Simulation summary

Er2CI2 (P-3m1) | HSE06 | volume of the unit cell (Z = 1): 142.7 Å³ | volume per atom: 28.53 Å³
Co₃O₅ (P1̄) | PBE+U | volume of the unit cell (Z = 2): 145.0 Å³
Pt₂La₃ (R3̄) | r2SCAN | volume of the unit cell (hexagonal axes, 45 atoms): 1257 Å³
In₂CdGeO₆ (P6̄m2) | MACE-MPA-0 (machine-learned potential) | volume of the unit cell: 138.2 Å³ | number of atoms in the cell: 10 | volume per atom: 13.82 Å³
PdNiGeSi (Pm) | PBEsol | volume of the unit cell: 111.2 Å³ | number of formula units Z: 2 | volume per atom: 13.90 Å³
PtHg (P4/mmm) | r2SCAN | volume of the unit cell: 35.18 Å³ | number of atoms in the cell: 2
LiVTe2 (P-3m1) | SevenNet-l3i5 (machine-learned potential) | volume of the unit cell (Z = 4): 376.7 Å³ | volume per atom: 23.54 Å³
CoTa₂ (I4/mcm) | SevenNet-0 (machine-learned potential) | volume of the unit cell: 187.4 Å³ | number of atoms in the cell: 12 | volume per atom: 15.61 Å³
lithium manganese(III) oxide (I4₁/a) | r2SCAN+U | volume of the unit cell (32 atoms): 294.1 Å³ | volume per atom: 9.190 Å³
NiAs-type manganese(II) selenide | SevenNet-l3i5 (machine-learned potential) | volume of the unit cell: 76.70 Å³ | number of atoms in the cell: 4 | volume per atom: 19.17 Å³
ZnCu₄Sc (F4̄3m) | r2SCAN | volume of the unit cell (24 atoms): 324.0 Å³ | volume per atom: 13.50 Å³
Ti₂PbBaO₆ (Amm2) | PET-OMAD-S (machine-learned potential) | volume of the unit cell (20 atoms): 251.5 Å³ | volume per atom: 12.57 Å³
Al2InB3P3Sb3 (P31m) | r2SCAN | volume of the unit cell: 242.9 Å³ | number of formula units Z: 1
PtMgNd₂O₆ (P2₁/c) | r2SCAN | volume of the unit cell (Z = 2): 243.8 Å³ | volume per atom: 12.19 Å³
La12Sn3TcO24 (R-3) | r2SCAN | volume of the unit cell (hexagonal axes, 120 atoms): 2080 Å³
copper(II) sulfate (Pban) | r2SCAN+rVV10 | volume of the unit cell: 137.3 Å³ | number of formula units Z: 2
Y3SiN (Cmcm) | PET-OMat-S (machine-learned potential) | volume of the unit cell: 419.1 Å³ | number of formula units Z: 4
GaAlAs2 (P3m1) | SCAN | volume of the unit cell: 91.35 Å³ | number of atoms in the cell: 4
Ti₂SnSe₆ (R3̄) | r2SCAN+D3(BJ) | volume of the unit cell (hexagonal axes): 636.3 Å³ | number of formula units Z: 3
Cu₂Pt₇Ca₃ (R3̄m) | r2SCAN | volume of the unit cell (hexagonal axes, Z = 3): 640.1 Å³